Calculated properties

## tetragonal GdRh5In4 (P4/m, no. 83)
r2SCAN results
unit cell volume (10 atoms): 171.6 Å³